Calculated properties

Crystal, Symmetry, Case, Theory, Result
m-hafnium dioxide, -, S–Ti complex (S_O–Ti_Hf), HSE06, trap level Et − Ev (-/2-) 5.23 eV; trap depth Ec − Et (-/2-) 0.46 eV
HfS3, P21/m, "As on S's site, site 2e at 0.03 0.25 0.83", HSE06, trap level Et − Ev (0/-) 1.31 eV; trap depth Ec − Et (0/-) 0.66 eV
Al₂Si₂O₇, "C2/c, no. 15", Ti atom occupying an Al lattice site (Ti_Al), r2SCAN with HSE06 band edges, trap level Et − Ev (+/0) 3.67 eV; trap depth Ec − Et (+/0) 3.52 eV; trap level Et − Ev (0/2-) 6.21 eV; trap depth Ec − Et (0/2-) 0.97 eV
zincblende gallium monophosphide, "F4̄3m, no. 216", Cd–Cd complex (Cd_Ga–Cd_Ga), r2SCAN, trap level Et − Ev (-/2-) 0.47 eV